Computed values

Compound & Space group & System & Functional & Remark & Total energy with respect to the R-3m configuration with 40% unlike-atom pairs [meV atom⁻¹] \\
\hline
Lu$_4$Sb$_2$BiAs & R3m, no. 160 & R3m atomic arrangement with 30% mixed pairs & N12 & doubtful: it includes the strain energy of another functional's geometry & 0.816 \\